* intermetallic HfZr4Zn5 [P4/mmm, #123]: DFT (r2SCAN) near-Fermi-level density of states (DOS, window half-width ≈ 0.2 eV) 0.224 states/eV per atom
* Ti5Pd [Cmmm]: DFT-PBEsol near-Fermi-level density of states (DOS, window half-width ≈ 0.2 eV) 1.350 states/eV per atom, polarization-averaged intraband plasma energy 3.684 eV, orientationally averaged ρλ figure of merit 9.537 10⁻¹⁶ Ω m²
* CoPt7Si2 [I4/mmm]: PBEsol+SOC near-Fermi-level density of states (DOS, window half-width ≈ 0.2 eV) 0.741 states/eV per atom, largest local magnetic moment (spin contribution) 2.068 Bohr magnetons, magnitude of the largest atomic orbital magnetic moment 0.090 Bohr magnetons
* intermetallic Ca3PdAg2 [P4/mmm, #123]: DFT (r2SCAN) (remark: doubtful) near-Fermi-level density of states (DOS, window half-width ≈ 0.2 eV) 0.494 states/eV per atom
* Co3Ni5 [Pmm2]: hybrid DFT (HSE06) near-Fermi-level density of states (DOS, window half-width ≈ 0.2 eV) 0.235 states/eV per atom, electron spin polarization in an energy window around EF -6.04 %, largest local magnetic moment (spin contribution) 2.250 Bohr magnetons
* intermetallic BaAgZn2(11-20) slab [R-3m, #166], 6.7 Å slab: r2SCAN+SOC near-Fermi-level density of states (DOS, window half-width ≈ 0.2 eV) 0.668 states/eV per atom
* Hg4STe3 [C2/m, #12]: DFT (r2SCAN) near-Fermi-level density of states (DOS, window half-width ≈ 0.2 eV) 0.481 states/eV per atom
* intermetallic BaCdPt2Ga [I-4m2, #119]: r2SCAN+D3(BJ)-ATM near-Fermi-level density of states (DOS, window half-width ≈ 0.2 eV) 0.458 states/eV per atom